Simulation summary

| crystal | space group | case | theory | remark | result |
|---|---|---|---|---|---|
| BiPtSe | P2_13 | V_Se (q = 0), Se-rich | r²SCAN | - | unrelaxed formation energy E_f 2.12 eV; total moment difference (final − initial) 0.0 μ_B |
| Mg3TeO6 | R-3 | V_O (q = 0), 18f (0.03, 0.19, 0.88), under oxygen-rich growth conditions | r²SCAN | - | unrelaxed formation energy E_f 4.92 eV; total moment difference (final − initial) 0.0 μ_B |
| Te2SO7 | Pmn2_1 | V_O (q = 0), 2a position, fractional coordinates 0, 0.68, 0.54, oxygen-rich environment | r2SCAN+rVV10 | - | unrelaxed formation energy E_f 2.98 eV; total moment difference (final − initial) 0.0 μ_B |
| Ca2CuFeO3S | P4/nmm | V_Ca (q = 0), Ca-rich chemical potential, lattice site 2c, frac. coords. [0.25, 0.25, 0.41] | r²SCAN | - | unrelaxed formation energy E_f 6.43 eV; total moment difference (final − initial) 0.0 μ_B |
| Ta4SiTe4 | Pbam | V_Te (q = 0), Wyckoff position 4g (0.18, 0.81, 0), Te-rich limit | r2SCAN+rVV10 | - | unrelaxed formation energy E_f 2.91 eV; total moment difference (final − initial) 0.0 μ_B |
| YZnAl | P6_3/mmc | V_Zn (q = 0), Zn-rich | r²SCAN | - | unrelaxed formation energy E_f 2.13 eV |
| Cu2InAlTe4 | I-42m | V_In (q = 0), In-rich | r2SCAN+rVV10 | - | unrelaxed formation energy E_f 2.62 eV |
| Mg2P2Se6 | R-3 | V_P (q = 0), P-rich | r2SCAN+rVV10 | ends as Se on P's site beside a vacancy of Se | unrelaxed formation energy E_f 5.68 eV; total moment difference (final − initial) 1 μ_B |